According to r2SCAN+D3(BJ), Ga3PAs2 (No. 44) has a cell volume V of 258.9 Å³ and a number of formula units Z of 2. At the r2SCAN level, Bi2Ir2O7 (Fd-3m) shows a cell volume V of 1104 Å³, a number of atoms in the cell of 88 and a volume per atom of 12.55 Å³. At the PET-OMat-S (machine-learned potential) level, LuCo2Ge2 (lutetium cobalt germanide) (No. 69) shows a cell volume V (Z = 4) of 308.8 Å³. At the r2SCAN level, CoPd5Ge3 (R3m) shows a cell volume V (hexagonal axes, Z = 9) of 1186 Å³ and a volume per atom of 14.64 Å³. According to MACE-MPA-0 (machine-learned potential), Nb6RhNi intermetallic (No. 200) has a cell volume V of 134.6 Å³ and a number of atoms in the cell of 8. According to r2SCAN, CaIrO3 (calcium iridium oxide) (No. 182) has a cell volume V (10 atoms) of 135.1 Å³. According to PET-OMat-S (machine-learned potential), matlockite-type BaFCl (No. 129) has a cell volume V (6 atoms) of 145.9 Å³. According to r2SCAN+SOC, TiMoAl4 intermetallic (No. 38) has a cell volume V (12 atoms) of 183.3 Å³.